DFT results

C4H12BN (P-1, triclinic) / r2SCAN+rVV10 / B/G 1.91 / longitudinal sound velocity vL 4.23 km s⁻¹ / vt 2.35 km s⁻¹ / average speed of sound 2.62 km s⁻¹ / θD 404 K / κL,min 1.3 W/m·K
LiClO4·H2O (C2/c) / DFT (r2SCAN) / B/G 1.65 / longitudinal sound velocity vL 4.80 km s⁻¹ / vt 2.78 km s⁻¹ / average speed of sound 3.08 km s⁻¹ / θD 425 K / κL,min 1.2 W/m·K
CaY2Si3O10 (P-1) / DFT (r2SCAN) / B/G 2.10 / longitudinal sound velocity vL 6.40 km s⁻¹ / vt 3.46 km s⁻¹ / average speed of sound 3.86 km s⁻¹ / θD 495 K / κL,min 1.4 W/m·K
VW2MoCr (P21/m) / DFT (r2SCAN) (remark: metallic, and in good metals electrons carry most of the heat) / B/G 2.04 / longitudinal sound velocity vL 5.55 km s⁻¹ / vt 3.03 km s⁻¹ / average speed of sound 3.37 km s⁻¹ / θD 412 K / κL,min 1.1 W/m·K